{"compound": "Y2MgPt4Zn3", "space_group": "P-4m2", "method": "r²SCAN", "N(E_F) [per eV per atom]": 0.43}
{"compound": "TmPtGa", "space_group": "Pnma", "method": "r²SCAN", "orbital-resolved DOS at E_F for Tm 5d (eV⁻¹ per Tm atom)": 0.50, "orbital-resolved DOS at E_F for Pt 5d (eV⁻¹ per Pt atom)": 0.20, "orbital-resolved DOS at E_F for Ga 4s (eV⁻¹ per Ga atom)": 0.042, "orbital-resolved DOS at E_F for Ga 4p (eV⁻¹ per Ga atom)": 0.47}
{"compound": "CsPb3Cl7", "space_group": "C2/m", "method": "r2SCAN+rVV10", "hull distance [meV per atom]": 54, "energy of cohesion [eV per atom]": 3.34, "D_calc [g/cm^3]": 5.07, "formation energy with SOC [eV per atom]": -1.503}
{"compound": "Na4Ni(P2O7)F2", "space_group": "Imma", "method": "r2SCAN+U", "elastic stiffness constant C11 [GPa]": 111, "elastic stiffness constant C12 [GPa]": 27.8, "elastic stiffness constant C13 [GPa]": 35.7, "elastic stiffness constant C22 [GPa]": 98.1, "elastic stiffness constant C23 [GPa]": 37.4, "elastic stiffness constant C33 [GPa]": 114}
{"compound": "SrGeBr", "space_group": "R-3m", "method": "PET-MAD-S 1.6 (machine-learned potential)", "lowest optical phonon frequency at Γ (imaginary shown as negative) [cm⁻¹]": 48.12}
{"compound": "Sr3Hf2TiPt6", "space_group": "Cmmm", "method": "GGA-PBEsol", "mean atomic volume [Å³/atom]": 20.4}
{"compound": "SrCl2·2H2O", "space_group": "C2/c", "method": "HSE", "optical dielectric constant": 2.67, "refractive index": 1.63, "birefringence": 0.066, "below-bandgap Fresnel reflectance": 0.058, "electronic polarizability [Å³ per formula unit]": 10.0, "observed": "refractive index 1.594 (at 589 nm)"}
{"compound": "LaBi3S6", "space_group": "P21/m", "method": "HSE06 with spin–orbit coupling", "σ/τ (undoped, 900 K) [×10¹⁸ per Ω m s]": 0.0023}
{"compound": "post-perovskite MgGeO3", "space_group": "Cmcm", "method": "r²SCAN", "mean longitudinal optical phonon energy [meV]": 77}
{"compound": "monoclinic BiScO3", "system": "Sn on the Bi site (SnBi)", "method": "r2SCAN with HSE06 band edges", "0–0 transition energy for hole capture starting from charge state -1 [eV]": 2.01, "d_FC (hole capture, initial charge state -1) [eV]": 1.04, "average phonon energy for hole capture in charge state -1 [meV]": 40, "Huang–Rhys factor S (lower bound, hole capture, q = -1)": 26.3, "ΔE_b (classical, nonradiative hole capture, q = -1) [eV]": 0.22, "photoluminescence peak energy for radiative recombination of a valence-band hole with the defect in charge state -1 [eV]": 0.97}
{"compound": "Ga3AlN4", "space_group": "Cm", "system": "N self-interstitial (N_i)", "method": "HSE", "ε(1+/2+) − E_v [eV]": 0.21, "E_c − ε(1+/2+) [eV]": 3.52, "ε(0/1+) − E_v [eV]": 2.05, "E_c − ε(0/1+) [eV]": 1.68, "ε(1-/0) − E_v [eV]": 2.69, "E_c − ε(1-/0) [eV]": 1.04}
{"compound": "FrK3Br4", "space_group": "Cmmm", "system": "in the FrRb3Br4 lattice", "method": "r²SCAN", "remark": "without LO-TO splitting", "highest phonon wavenumber at q = 0 (without LO–TO splitting) [cm⁻¹]": 112}
{"compound": "interface between Ta3V and a-ZrO2", "method": "r²SCAN", "remark": "a learned potential made the glass", "vacuum work function of the separated metal slab [eV]": 4.078, "work of adhesion W_ad for rigid separation [J/m²]": 3.597}
{"compound": "C15 PuRu2", "system": "recoil-free γ-ray resonance absorption by ruthenium-99", "method": "r²SCAN", "Ru isomer shift δ (vs. Ru metal) [mm/s]": 0.16, "ruthenium nuclear quadrupole coupling e²Qq [mm/s]": -0.64, "V_zz(Ru) [×10²¹ V/m²]": -8.22, "EFG asymmetry (Ru)": 0.00}
{"compound": "Nb3Mn2Ga3", "space_group": "Immm", "method": "r²SCAN", "number of electrons in occupied 4d states per Nb atom": 4.4, "niobium 4d band centre (filled states only, Fermi level at zero) [eV]": -2.37, "number of electrons in occupied 3d states per Mn atom": 5.6, "manganese 3d band centre (filled states only, Fermi level at zero) [eV]": -2.66, "number of electrons in occupied 4s states per Ga atom": 1.1, "gallium 4s band centre (filled states only, Fermi level at zero) [eV]": -7.33}
{"compound": "Fe2AsSe3", "space_group": "Pm", "method": "HSE", "computed VBM–CBM gap [eV]": 0.29}